Calculated properties

RhRu2U [#123]; r²SCAN; heat of formation: -0.47 eV atom⁻¹
ordered Sc0.5Ga0.5N [#1]; LDA (remark: doubtful: it includes the strain energy of another functional's geometry); heat of formation: -1.28 eV atom⁻¹